First-principles data

Formula & Method & Work of separation W_sep [J m-2] & Smallest cross-interface atomic separation [Å] & Dipole-induced potential shift at the interface [eV] \\
\hline
Pm-3m KZnF3(110) deposited on P4_2/mnm MnF2(100) & r2SCAN+rVV10 & 0.835 & 1.90 & -0.544 \\